Simulation summary

compound; symmetry; system; functional; remark; result
NiCu3; R-3m; -; r2SCAN + SOC; -; spin magnetization μ₀M 0.09 T
BaSrZnP2; Cmc21; p-type transport; r2SCAN + SOC; The undoped crystal's own electrons and holes change the coefficient by 10 μV/K or more up to 10¹⁸ per cm³ at 900 K, and the second set's often at heavier doping and lower temperature too. Those values hang on the gap, and on giving electrons and holes the same relaxation time. r2SCAN usually makes a gap too narrow. HSE06 gives these bands a gap of 1.28 eV; "max. power factor/τ (T = 300 K) 7.5 ×10¹⁰ W/(m K² s); max. power factor/τ (T = 600 K) 22 ×10¹⁰ W/(m K² s); max. power factor/τ (T = 900 K) 35 ×10¹⁰ W/(m K² s)"